Simulation summary

DFT (r2SCAN) gives CaTiPt₂Zn (space group I4̄m2) (remark: metallic, and in good metals electrons carry most of the heat) a B/G of 4.34, a longitudinal wave velocity of 3.96 km/s, a transverse speed of sound of 1.66 km/s, a mean sound speed of 1.88 km/s, a Θ_D of 209 K and a theoretical minimum κ_L of 0.57 W/m·K.
r2SCAN+rVV10 gives Ba₄InSb₄ (space group P4₂/nmc) (remark: metallic, and in good metals electrons carry most of the heat) a B/G of 2.40, a longitudinal wave velocity of 3.14 km/s, a transverse speed of sound of 1.62 km/s, a mean sound speed of 1.82 km/s, a Θ_D of 157 K and a theoretical minimum κ_L of 0.30 W/m·K.
DFT (r2SCAN) gives VPd₃Au₂ (space group Cmmm) (remark: metallic, and in good metals electrons carry most of the heat) a B/G of 3.10, a longitudinal wave velocity of 4.21 km/s, a transverse speed of sound of 2.00 km/s, a mean sound speed of 2.25 km/s, a Θ_D of 268 K and a theoretical minimum κ_L of 0.73 W/m·K.
r2SCAN+rVV10 gives Y₄SbTe₂Se (space group P2/m) (remark: metallic, and in good metals electrons carry most of the heat) a B/G of 1.87, a longitudinal wave velocity of 4.45 km/s, a transverse speed of sound of 2.49 km/s, a mean sound speed of 2.77 km/s, a Θ_D of 272 K and a theoretical minimum κ_L of 0.57 W/m·K.